formula & symmetry & case & method & remark & result \\
\hline
K$_2$TlBiF$_6$ & R3 & - & DFT (r2SCAN) & - & formation energy per atom -2.6 eV/atom \\
TiMnRhIr & F$\bar{4}$3m & - & DFT (r2SCAN) & - & local magnetic moment on Ti 0.07 μ_B; local magnetic moment on Mn 3.95 μ_B; local magnetic moment on Rh 0.54 μ_B; local magnetic moment on Ir 0.36 μ_B \\
AlSnSbO$_6$ & P$\bar{3}$1c & Mn-on-Sn substitution, at the chemical potential limit most favorable to the defect & r²SCAN with HSE06 band edges & further charges may be stable & formation energy in the -1 charge state with the Fermi level at the valence band maximum 3.88 eV; formation energy in the -2 charge state with the Fermi level at the valence band maximum 7.40 eV \\
Rb$_3$YAc$_2$Se$_6$ & C2/m & - & r²SCAN+rVV10 & - & energy above the convex hull 14 meV/atom; atomization energy per atom 4.62 eV/atom; D$_{calc}$ 5.18 g cm⁻³; formation energy E$_f$ calculated with spin–orbit coupling (SOC) -2.060 eV/atom \\
C16H13BN2 & P21 & - & r²SCAN+rVV10 & - & hole effective mass along b 1.8 m0 \\
SrCaSb & I4/mmm & - & vdW-DF-C09 & - & lowest q = 0 optical phonon frequency ν$_{opt}$ (minus sign if imaginary) 63.96 1/cm \\
(01$\bar{1}$2) barium zinc niobium oxide surface & P$\bar{3}$m1 & terminated by half a layer of O over BaNbO, from the bulk band edges & DFT (r2SCAN) & - & CBM depth below vacuum 2.4 eV \\
Na$_4$Li$_2$GeSbS$_2$ & I4/mmm & element: Sb & r²SCAN, calibrated & - & ¹²¹Sb isomer shift -0.68 mm/s \\
SrGeF & R$\bar{3}$m & - & SevenNet-l3i5 (machine-learned potential) & - & bulk modulus 43 GPa \\
(100) CsCu$_2$Cl$_2$I surface & P2$_1$/m & film thickness 21.2 Å & GAM & - & surface IP 4.5 eV \\
MnSc2Se4 & C2/m & - & DFT (r2SCAN) & - & unsigned quadrupole coupling constant (QCC) of Sc 1.47 MHz; highest Sc NQR frequency 0.291 MHz \\
ZnScInSe4 & C2/c & - & r²SCAN+rVV10 & - & D$_{calc}$ 5.10 g cm⁻³; energy relative to the most stable decomposition products 63 meV/atom; atomization energy per atom 3.89 eV/atom \\
Ag2Te2Se & C2/m & - & hybrid DFT (HSE06) & - & calculated band gap in the presence of spin-orbit coupling 0.00 eV \\
(011) C$_6$H$_4$CuN$_5$ surface & P$\bar{1}$ & terminated by half a layer of H over H, from the bulk band edges & hybrid DFT (HSE06) & - & CBM depth below vacuum 1.8 eV \\
Mg$_2$ZnTe$_3$ & Cc & gap: HSE06, wavelength: 440, thickness: 500 & r²SCAN with independent particles and HSE06's gap, at long wavelengths & - & static refractive index in the independent-particle approximation 2.41; Δn(ω→0) in the IPA 0.006 \\
(111) Ti$_3$TaO$_8$ surface & P2 & terminated by O over O and O, from the bulk band edges & hybrid DFT (HSE06) & - & CBM depth below vacuum 4.4 eV \\
CuAgF$_2$ & Pmma & - & MS2 & - & calculated E$_{gap}$ 0.0 eV \\
RbAgUTe$_3$ & Cmcm & - & r²SCAN+rVV10 & - & energy offset ΔE to the next same-spin valence band 0.00 eV \\
Ti$_8$O$_{13}$ & R$\bar{3}$ & - & DFT (r2SCAN) & - & D$_{calc}$ 4.08 g cm⁻³; energy relative to the most stable decomposition products 29 meV/atom; atomization energy per atom 6.73 eV/atom \\
La$_6$BiSe$_3$S$_2$ & C2/m & - & r²SCAN+rVV10 & - & ρλ along the worst axis 27.2 ×10⁻¹⁶ Ω m² \\
iron tetraboride & Immm & - & DFT (r2SCAN) & - & D$_{calc}$ 4.564 g cm⁻³; average nearest-neighbour interatomic distance 1.746 angstrom; cell parameter a 3.038 angstrom; lattice constant b 4.515 angstrom; cell length c 5.256 angstrom; average distance from the Fe site to its 12 nearest neighbors 2.123 angstrom \\
SrV$_6$O$_{11}$ & Cc & - & hybrid DFT (HSE06) & - & calculated E$_{gap}$ 1.5 eV \\
HfSnO$_4$ & P2$_1$/m & - & HSE06+BSE & - & n at 589 nm including e–h interaction 2.220 \\
C3H12Li2N6O7S & C2/c & - & r²SCAN+rVV10 & - & stiffness coefficient c$_{11}$ 83.5 GPa; stiffness coefficient c$_{12}$ 23.1 GPa; stiffness coefficient c$_{13}$ 17.4 GPa; stiffness coefficient c$_{22}$ 63.2 GPa; stiffness coefficient c$_{23}$ 15.0 GPa; stiffness coefficient c$_{33}$ 29.8 GPa \\